AsCsRb₂ (Fm3̄m, No. 225); DFT-PBEsol; lowest optical phonon at the zone centre (negative if imaginary): 47.80 cm⁻¹; birefringence (extraordinary less ordinary index): 0.000